Calculations on B2Pt8Zn in C2/m with r²SCAN yield a width of the energy range where the principal components of Re ε differ in sign of 0.00 eV and an average interband ε₂ between 800 and 2500 nm of 49. Calculations on tetragonal Ni$_{2}$AgZn$_{3}$ in P4/mmm with r²SCAN yield a C11 of 216 GPa, a C12 of 81.5 GPa, a C13 of 126 GPa, a C33 of 150 GPa, a C44 of 71.7 GPa and a C66 of 52.6 GPa. With r²SCAN, we obtain for Pr4O4Se3 in Amm2 a vibrational Helmholtz energy A$_{vib}$ at 50 K of 42 meV per atom, a vibrational Helmholtz energy A$_{vib}$ at 100 K of 38 meV per atom, a vibrational Helmholtz energy A$_{vib}$ at 200 K of 22 meV per atom, a vibrational Helmholtz energy A$_{vib}$ at 298 K of -4 meV per atom, a vibrational Helmholtz energy A$_{vib}$ at 600 K of -125 meV per atom and a vibrational Helmholtz energy A$_{vib}$ at 1000 K of -343 meV per atom. With HSE06+D3(BJ), we obtain for triclinic C$_{4}$H$_{5}$NO$_{4}$Se in P$\bar{1}$ (under uniaxial strain of +1.6% in the [010] direction) a cell volume per atom of 11 A^3/atom. Calculations on orthorhombic CaMg$_{10}$Ag$_{2}$ in Fmmm with r²SCAN yield a spectral reflectance R(λ) at 450 nm of 79 %, a spectral reflectance R(λ) at 550 nm of 80 %, a spectral reflectance R(λ) at 633 nm of 79 % and a spectral reflectance R(λ) at 650 nm of 79 %. Calculations on monoclinic Ca$_{4}$RhPd in C2/c with r²SCAN yield a worst-axis ρ$_{0λ}$ of 36.6 ×10⁻¹⁶ Ω m². With r2SCAN+rVV10 shifted to the HSE06 gap, we obtain for monoclinic C$_{11}$H$_{15}$FN$_{2}$O$_{5}$ in C2 a threshold energy for direct absorption of 1 per micrometer of 4.34 eV, a calculated offset of the absorption onset above the band gap of 0.02 eV, a threshold energy for direct absorption of 10 per micrometer of 4.41 eV, an α$_{dir}$(589 nm) of 0.00 per μm and a theoretical maximum power conversion efficiency of a 0.5 μm thick solar cell from direct absorption of 0.0 %. With r²SCAN, we obtain for LaTaSn in P4/nmm a Ta quadrupolar coupling constant C$_{Q}$ (absolute value) of 514 MHz, a highest-frequency Ta NQR line of 110 MHz, a V$_{zz}$(Sn) of -0.83 ×10²¹ V/m² and a η$_{Q}$(Sn) of 0.00. Calculations on tetragonal K$_{4}$CuV$_{5}$O$_{15}$Cl in P4 with r2SCAN and HSE06 yield a frequency of the strongest IR mode of 696 cm-1, an integrated intensity of the strongest infrared absorption band of 7793 km/mol, a total infrared intensity of 23839 km/mol and a maximum polar-mode LO frequency ω$_{LO}$ of 1060 cm-1. Calculations on monoclinic Y$_{3}$Ag$_{4}$AlS$_{8}$ in C2/m with r2SCAN+rVV10 shifted to the HSE06 gap yield a refractive index n (λ → ∞) of 2.62, an electronic dielectric constant of 6.85, a real part of the complex refractive index at 589 nm of 2.85, a Δn (long-wavelength limit) of 0.099, a Δn at 589 nm of 0.119 and a threshold energy for direct absorption of 1 per micrometer of 2.36 eV. With BEEF-vdW, we obtain for a neutral vacancy on the Zr sublattice (VZr) (site 1 of 3) in rhombohedral HfZr$_{3}$NbN$_{5}$ in R3m (supercell size: 30 atoms) a density of electronic states g(E) within roughly 0.4 eV on either side of the Fermi level of 0.334 states/eV per atom. With r2SCAN+rVV10, we obtain for rhombohedral Sr$_{4}$AuSb$_{2}$ in R$\bar{3}$m a plasma frequency of 2.34 eV, an rms Fermi velocity ⟨v_F²⟩^(1/2) of 4.22 ×10⁵ m/s, a figure of merit ρ$_{0λ}$ of 38.9 ×10⁻¹⁶ Ω m², a min. plasma freq. of 2.27 eV, a ħω_p (max) of 2.48 eV and a ρλ along the most favorable axis of 36.6 ×10⁻¹⁶ Ω m². With r2SCAN+rVV10, we obtain for C4H10O3S in P21/c a mean Bader atomic volume of carbon of 8.1 Å3, a mean Bader atomic volume of hydrogen of 5.3 Å3, a mean Bader atomic volume of oxygen of 16.3 Å3 and a mean Bader atomic volume of sulfur of 16.7 Å3. Calculations on orthorhombic Mn$_{2}$Ni$_{5}$Ge in Pbam with r²SCAN yield a V$_{zz}$(Mn) of -1.74 ×10²¹ V/m², a η$_{Q}$(Mn) of 0.04, a Mn quadrupolar coupling constant C$_{Q}$ (absolute value) of 13.9 MHz, a highest-frequency Mn NQR line of 4.17 MHz, a V$_{zz}$(Ge) of -2.56 ×10²¹ V/m² and a η$_{Q}$(Ge) of 0.70. With r2SCAN+rVV10, we obtain for orthorhombic C$_{6}$H$_{2}$CaO$_{4}$S in Pbcm an energy above the hull (EAH) of 182 meV per atom, a cohesive energy of 5.77 eV atom⁻¹ and a ρ of 2.12 g cm⁻³. Calculations on tetragonal TaV$_{2}$Fe$_{3}$ (101) in P4/mmm (10.7-Å-thick slab) with r2SCAN+rVV10 yield a surface energy per unit area of 3.5 J m⁻². Calculations on the TaN(10$\bar{1}$1) [P$\bar{6}$2m]/tetragonal SrMoO$_{4}$(001) interface with r2SCAN+rVV10 (remark: this method failed a lab check: work of separation) yield an interface separation energy of 1.72 J m⁻². With r2SCAN with HSE06 band edges, we obtain for a C self-interstitial ($\mathrm{C_{i}}$) in 24R-silicon carbide a number of unpaired electrons in the +2 charge state of 0.00 and a number of unpaired electrons in the +1 charge state of 1. Calculations on monoclinic Ti$_{2}$CdCl$_{4}$ in C2/m (pressure: 2 GPa) with r2SCAN+rVV10 yield a softest optical mode frequency at q = 0 (negative if unstable) of 13.44 cm-1. With GGA-PBEsol, we obtain for GaAl3As3Sb in Cm a cell volume per atom of 24 A^3/atom. With MACE-MPA-0 (machine-learned potential), we obtain for tetragonal ZrTiAgIn in P4mm a softest optical mode frequency at q = 0 (negative if unstable) of 82.03 cm-1. With HSE, we obtain for tetragonal AlCrTaO$_{6}$ (110) in P4$_{2}$nm (terminated by 3 O over Al$_{2}$Cr$_{2}$Ta$_{2}$O$_{6}$, from the bulk band edges) a surface ionisation energy of 7.8 eV. With r²SCAN, we obtain for rhombohedral ScTiN$_{2}$ (10$\bar{1}$1) in R$\bar{3}$m (terminated by half a layer of Sc over N) a surface energy per unit area of 2.5 J m⁻². Calculations on triclinic C$_{12}$H$_{14}$N$_{2}$O$_{3}$ in P$\bar{1}$ with r2SCAN+rVV10 shifted to the HSE06 gap yield a calculated offset of the absorption onset above the band gap of 0.03 eV, a threshold energy for direct absorption of 10 per micrometer of 2.77 eV, an α$_{dir}$(589 nm) of 0.00 per μm and a theoretical maximum power conversion efficiency of a 0.5 μm thick solar cell from direct absorption of 7.5 %. Calculations on triple perovskite NaBa$_{3}$Os$_{2}$O$_{9}$ with r²SCAN yield a C11 of 143 GPa, a C12 of 69.5 GPa, a C13 of 59.0 GPa, a C33 of 172 GPa and a C44 of 32.1 GPa. With r2SCAN + spin-orbit coupling, we obtain for electrons in cubic BaLu$_{2}$O$_{4}$ in Fd$\bar{3}$m a peak relaxation-time-normalized power factor at 300 K of 2.6 ×10¹⁰ W/(m K² s), a peak relaxation-time-normalized power factor at 600 K of 7.2 ×10¹⁰ W/(m K² s) and a peak relaxation-time-normalized power factor at 900 K of 13 ×10¹⁰ W/(m K² s). With HSE06 + spin-orbit coupling, we obtain for electrons in ZnInAlF6 in Imma an absolute Seebeck coefficient S(T = 900 K) at doping level N = 1e+18 cm⁻³ of -746 μV/K, an absolute Seebeck coefficient S(T = 900 K) at doping level N = 1e+19 cm⁻³ of -548 μV/K, an absolute Seebeck coefficient S(T = 900 K) at doping level N = 1e+20 cm⁻³ of -350 μV/K and an absolute Seebeck coefficient S(T = 900 K) at doping level N = 1e+21 cm⁻³ of -158 μV/K. Calculations on TmNi4Au in F-43m with r²SCAN yield a n(Tm 5d) per atom summed over filled states of 2.5, a thulium 5d band centre (filled states only, Fermi level at zero) of -2.82 eV, a n(Ni 3d) per atom summed over filled states of 8.9, a nickel 3d band centre (filled states only, Fermi level at zero) of -1.63 eV, a n(Au 5d) per atom summed over filled states of 9.6 and a gold 5d band centre (filled states only, Fermi level at zero) of -4.76 eV. Calculations on cubic TaNi$_{5}$ in F$\bar{4}$3m with HSE yield a softest optical mode frequency at q = 0 (negative if unstable) of 114.8 cm-1. With MACE-MPA-0+D3(BJ) (machine-learned potential), we obtain for a sheet of ZnSnO3 (two layers, turned 180°, O over a deeper O) an adhesion energy between the two layers of 0.380 J m⁻². With r²SCAN, we obtain for rhombohedral SrSn$_{4}$(PO$_{4}$)$_{6}$ in R$\bar{3}$ an rms thermal displacement of Sr atoms parallel to c at 298 K of 0.066 Å, a Sr RMS displacement ⊥ c at 298 K of 0.187 Å, an rms thermal displacement of Sn atoms parallel to c at 298 K of 0.061 Å, a Sn RMS displacement ⊥ c at 298 K of 0.069 Å, an rms thermal displacement of P atoms parallel to c at 298 K of 0.070 Å and a P RMS displacement ⊥ c at 298 K of 0.069 Å. Calculations on interstitial H in AcCl3 in P63/m with r2SCAN+rVV10 with HSE06 band edges yield an E(1+/1-) - E$_{VBM}$ of 3.91 eV and an E$_{CBM}$ - E(1+/1-) of 2.46 eV.